DFT results

At the PET-OMat-S (machine-learned potential) level, HfIr2Ga in I4/mmm, No. 139 (-2.4% biaxial strain in the (001) plane) shows a lowest optical phonon frequency at Γ (imaginary shown as negative) of 115.6 1/cm.
According to r²SCAN, Ta2V3Cu in R-3m, No. 166 has a lowest optical phonon frequency at Γ (imaginary shown as negative) of 126.3 1/cm.